Calculated properties

- Ce3As2N2 (C2/m): DFT-r2SCAN electric field gradient (EFG) Vzz at arsenic nuclei 10.7 ×10²¹ V/m², electric field gradient asymmetry η at the arsenic nucleus 0.00, modulus of the arsenic nuclear quadrupole coupling e²Qq/h 80.6 MHz, highest ν_NQR(As) 40.3 MHz, electric field gradient (EFG) Vzz at nitrogen nuclei 0.30 ×10²¹ V/m², electric field gradient asymmetry η at the nitrogen nucleus 0.08